When a neutral aluminum vacancy defect (Vac(Al)) in Fe2MnAl (I4mm) (Al-rich regime) is calculated with r2SCAN, the unrelaxed defect formation energy is 2.71 eV and the net magnetic moment change Δμ is 0.1 μB.